With r2SCAN, we obtain for ZnScNpO6 (space group P-31c) a distance to the next conduction band of 0.00 eV, a hole mass of 2.9 m_e, a hole density of states mass of 4.7 m_e, an effective density of valence states at 300 K of 2.6e+20 per cm³ and a distance to the next valence band of 0.07 eV. With r2SCAN, we obtain for tetragonal Li<sub>2</sub>CaCeF<sub>8</sub> (space group #82) a distance to the next conduction band of 0.03 eV, a hole mass of 11 m_e, a hole density of states mass of 21 m_e, an effective density of valence states at 300 K of 2.4e+21 per cm³ and a distance to the next valence band of 0.00 eV.